When a substitutional Ag impurity at the Al site in a-Zr18.18Al18.18O63.64 (mean across sites) is calculated with DFT-HSE06 (remark: this method missed its lab check; a learned potential made the glass), the vertical trap level above the valence band edge for q = +1 → 0 is 2.64 eV, the vertical transition level (+1 → 0), depth below the conduction band minimum is 2.68 eV, the vertical trap level above the valence band edge for q = 0 → -1 is 3.35 eV, the vertical transition level (0 → -1), depth below the conduction band minimum is 1.87 eV, the vertical trap level above the valence band edge for q = -1 → 0 is 0.61 eV and the vertical transition level (-1 → 0), depth below the conduction band minimum is 4.61 eV.
We ran DFT-HSE06 on Rb3Rh2O4 (space group Cmcm) and found that its largest magnitude of the magnetisation integrated over one Rh-centred atomic sphere is 0.93 μ_B.
We ran DFT-r2SCAN on orthorhombic SrMg4Ir (space group Pmma) and found that its ε_2^inter(3 eV) is 8.4 and its ε_2^inter(5 eV) is 3.3.
We ran r²SCAN with HSE06 band edges on a native O interstitial in monoclinic BaSi(PO4)2 (space group C2/m) (remark: further charges may be stable) and found that its ZPL energy for electron capture by the 0 charge state is 4.05 eV and its relaxation energy for electron capture in charge state 0 is 4.33 eV.
When trigonal BaAgAu2Ga2 (space group P-3m1) is calculated with DFT-r2SCAN, the plasma energy ħω_p is 4.98 eV, the square root of the mean-square Fermi velocity is 7.29 ×10⁵ m/s, the ρ_0 × λ is 16.6 ×10⁻¹⁶ Ω m², the min. plasma freq. is 1.14 eV, the plasma frequency along the direction where it is highest is 6.05 eV and the ρ_0λ along the best axis is 11.4 ×10⁻¹⁶ Ω m².
We ran r²SCAN+rVV10 with HSE06 band edges on a substitutional La impurity at the Sr site in orthorhombic Sr2GeSe4 (space group Ama2) (4a site, fractional coordinates 0, 0, 0, growth limit where the defect forms most readily) and found that its defect formation energy at the valence band maximum (q = +1) is -1.13 eV and its defect formation energy at the valence band maximum (q = -1) is 3.68 eV.
We ran r²SCAN+U on monoclinic Li6NiCo(CO3)2(PO4)2 (space group Pm) and found that its energy above the convex hull is 52 meV/atom and its D_calc is 3.01 g cm⁻³.
When orthorhombic MgIn2GeN4 (space group Pmn2_1) is calculated with DFT-r2SCAN, the heat of formation is -0.40 eV/atom.
When CoCu8 (space group I4/mmm) (on the lattice of CoNi8) is calculated with DFT-r2SCAN, the N(E) within ~0.2 eV of E_F is 0.319 states/eV per atom, the DOS spin polarization near E_F is -11.25 % and the largest local spin magnetic moment μ_spin is 1.738 μ_B.
When cubic Ca3Ru4Ga4 (space group I-43m) is calculated with DFT-r2SCAN, the EFG tensor eigenvalue V_zz for Ca is -4.84 ×10²¹ V/m², the Ca-site field-gradient asymmetry parameter is 0.00, the modulus of the calcium nuclear quadrupole coupling e²Qq/h is 4.78 MHz, the highest Ca NQR frequency is 1.02 MHz, the EFG tensor eigenvalue V_zz for Ru is -6.77 ×10²¹ V/m² and the Ru-site field-gradient asymmetry parameter is 0.00.
When Cs4Ta3NbO12 (space group Im-3m) is calculated with DFT-HSE06, the calculated electronic band gap is 2.89 eV.
We ran DFT-r2SCAN on orthorhombic Mg6CuAg5 (space group Cmmm) and found that its reflectance (λ = 450 nm) is 83 %, its reflectance (λ = 550 nm) is 79 %, its reflectance (λ = 633 nm) is 66 % and its reflectance (λ = 650 nm) is 66 %.
When Ag6CuF12 (space group R-3) is calculated with DFT-r2SCAN, the nearest-neighbour Cu–F distance is 1.91 Å and the nearest-neighbour Ag–F distance is 2.16 Å.
We ran r²SCAN+U+rVV10 on orthorhombic CuRh2F11 (space group Iba2) and found that its V/N is 13.7 Å3/atom.
We ran DFT-r2SCAN on orthorhombic Y3TaB7 (space group Cmcm) and found that its stiffness coefficient c44 is 165 GPa, its stiffness coefficient c55 is 162 GPa and its stiffness coefficient c66 is 128 GPa.
We ran r²SCAN+U on tetragonal Mg30NiCrO32 (space group P4/mmm) and found that its energy separation between the spin-up and spin-down valence band maxima is 3.87 eV and its energy separation between the spin-up and spin-down conduction band minima is 0.70 eV.
We ran r²SCAN and r²SCAN+rVV10 on hexagonal YAuS2 (space group P6_3/mmc) (remark: has imaginary modes) and found that its electronic contribution to the dielectric constant is 5.69, its lattice contribution to the permittivity ε_latt is 3.95, its index of refraction (n) is 2.38, its birefringence δ is 0.433, its normal-incidence reflectance below the band gap is 0.167 and its electronic contribution to the polarizability is 15.3 Å³ per formula unit.
We ran DFT-r2SCAN on monoclinic Mn3As (space group P2_1/m) (remark: doubtful: the cells may be in different spin or electronic states, so their differences needn't come from the stated change) and found that its N(E) within ~0.4 eV of E_F is 0.458 states/eV per atom and its DOS spin polarization near E_F is -7.53 %.
We ran r²SCAN+rVV10 with HSE06 band edges on Cu in an interstitial position in orthorhombic Te2SeO7 (space group Pmn2_1) (remark: further charges may be stable) and found that its trap level E_t − E_v (+2/0) is 1.57 eV, its trap depth E_c − E_t (+2/0) is 2.98 eV, its trap level E_t − E_v (0/-1) is 1.94 eV and its trap depth E_c − E_t (0/-1) is 2.61 eV.
We ran DFT-r2SCAN on orthorhombic NiCuGa6 (space group Cmmm) and found that its density of states at the Fermi level is 0.29 per eV per atom.
When triclinic C10H12Cl2CuN4O2 (space group P-1) is calculated with r²SCAN+rVV10, the shear modulus is 7.3 GPa, the Young's modulus is 18.8 GPa, the negative ratio of transverse to axial strain is 0.30, the D_calc is 1.93 g cm⁻³, the bulk modulus under hydrostatic loading is 14.9 GPa and the universal elastic anisotropy (A_U) is 2.8.
When monoclinic Ba5PN5 (space group C2/m) is calculated with DFT-r2SCAN, the nearest-neighbour P–N distance is 1.67 Å and the nearest-neighbour Ba–N distance is 2.51 Å.
We ran DFT-HSE06 on monoclinic RbHg3F7 (space group C2/m) and found that its calculated electronic band gap is 2.96 eV.
When monoclinic BiCuS2 (space group C2/m) is calculated with r²SCAN+D4, the bulk modulus is 47 GPa.